First-principles data

Q: What does r2SCAN+rVV10 shifted to the HSE06 gap give for AuAsTe2 (P2)?
A: The refractive index at long wavelengths is 4.16, the electronic permittivity is 17.3, the refractive index at 589 nm is 4.93, the birefringence at long wavelengths is 1.028, the birefringence at 589 nm is 1.240 and the onset of direct absorption at 1 per μm is 1.11 eV.